Simulation summary

| Formula | Symmetry | Case | Theory | Median phonon group velocity (heat-carrying modes, κ_max direction) [km/s] | Median lifetime of phonons carrying heat along the best-conducting direction [ps] |
|---|---|---|---|---|---|
| SrMgH4 | Cmc2_1 | temp. 300 K | r2SCAN | 2.9 | 3.0 |